formula  space group  method  result  experimental value
RuNiSr₄O₈  #65  HSE06  calculated direct band gap 1.29 eV  -
orthorhombic perovskite InYO₃  -  HSE06  calculated direct band gap 4.28 eV  -
Ir₂La₅O₁₂  #12  r2SCAN  calculated direct band gap 0.31 eV  -
Mn₂Te₃O₈  #15  r²SCAN+U  calculated direct band gap 2.90 eV; calculated band gap including spin-orbit coupling 2.83 eV  -
Cs2PuBr2Cl4  I4/mmm  r²SCAN+U  calculated direct band gap 1.53 eV; calculated band gap including spin-orbit coupling 1.42 eV  -
MgAgAs-type SnNiHf  -  HSE06  calculated direct band gap 1.50 eV; calculated band gap including spin-orbit coupling 0.40 eV; calculated lowest direct energy gap with spin–orbit effects 1.23 eV  band gap = 0.22 eV (half-Heusler, approximate, undoped)
SnAu₂F₈  #2  HSE06  calculated direct band gap 3.14 eV; calculated band gap including spin-orbit coupling 3.03 eV; calculated lowest direct energy gap with spin–orbit effects 3.06 eV  -
YbNa₃Br₆  #5  HSE06  calculated direct band gap 2.65 eV  -
Cs2Mo7O22  C2/c  HSE06  calculated direct band gap 4.15 eV; calculated band gap including spin-orbit coupling 4.15 eV  -
alpha-Bi₂Mg₃  #164  B3LYP  calculated direct band gap 0.57 eV  -
Cd2(PO4)F  Pnnm  HSE06  calculated direct band gap 4.29 eV; calculated band gap including spin-orbit coupling 4.29 eV; crystallographic density D_x 4.66 g/cm³; formation energy ΔE_cp relative to the most competing phases 61 meV atom⁻¹  -
CoCu₂SiO₅  #12  HSE06  calculated direct band gap 3.48 eV  -